DFT results

formula & symmetry & theory & remark & result \\
\hline
SnPb3S4 & Pm-3m & SevenNet-0 (machine-learned potential) & - & unit cell volume 212.2 Å³; number of formula units Z 1 \\
Li$_3$Ge & #225 & SCAN+rVV10 & - & unit cell volume (Z = 4) 234.4 Å³ \\
Ba$_2$Cd$_2$O$_2$SeTe & #156 & SevenNet-0 (machine-learned potential) & - & unit cell volume (Z = 1) 222.8 Å³; volume per atom 27.85 Å³ \\
ZnSO$_4$ & #82 & PET-MAD-S 1.6 (machine-learned potential) & - & unit cell volume (Z = 2) 178.0 Å³ \\
Re$_3$S$_4$Te$_2$ & #156 & SCAN+rVV10 & - & unit cell volume (Z = 1) 186.4 Å³ \\
NbS$_2$ & #164 & optB88-vdW & - & unit cell volume 59.10 Å³; number of formula units Z 1 \\
Nb$_2$WMoO$_8$ & #47 & MACE-MPA-0 (machine-learned potential) & doubtful: it relaxed to a cell whose proportions differ from the given one's by over 8% & unit cell volume (12 atoms) 150.1 Å³ \\
AgNiF3 & Imm2 & r²SCAN+U & - & unit cell volume (Z = 4) 252.2 Å³; volume per atom 12.61 Å³ \\